First-principles data

At the r2SCAN+U level, CoMn(PO4)2 (P21/m) shows a ratio of bulk to shear moduli (K/G) of 1.39, a longitudinal sound velocity of 5.89 km/s, a transverse elastic wave velocity vt of 3.57 km/s, an average sound speed v_avg of 3.95 km/s, a T_Debye of 526 K and a κ_min of 1.5 W/(m K).
According to r2SCAN+rVV10, BaCaAs2 (P-6m2) has a ratio of bulk to shear moduli (K/G) of 1.68, a longitudinal sound velocity of 4.26 km/s, a transverse elastic wave velocity vt of 2.45 km/s, an average sound speed v_avg of 2.72 km/s, a T_Debye of 258 K and a κ_min of 0.52 W/(m K).
At the r2SCAN+rVV10 level, C18H10F2N2O4 (P-1) shows a ratio of bulk to shear moduli (K/G) of 2.63, a longitudinal sound velocity of 3.49 km/s, a transverse elastic wave velocity vt of 1.75 km/s, an average sound speed v_avg of 1.97 km/s, a T_Debye of 272 K and a κ_min of 0.84 W/(m K).
At the r2SCAN meta-GGA level, FeCo6Si3 (P21/m) (remark: metallic, and in good metals electrons carry most of the heat) shows a ratio of bulk to shear moduli (K/G) of 2.24, a longitudinal sound velocity of 6.99 km/s, a transverse elastic wave velocity vt of 3.70 km/s, an average sound speed v_avg of 4.13 km/s, a T_Debye of 559 K and a κ_min of 1.6 W/(m K).